Q: What does r2SCAN meta-GGA give for CaIrO6Sc (space group P-31c, trigonal)?
A: The net spin moment is 0.22 μ_B/atom.

Task: estimate the HSE06 hybrid DFT result for a two-dimensional crystal of AlMnTe4 (space group P2/m, monoclinic) (1 layer).
Answer: net spin moment 0.47 μ_B/atom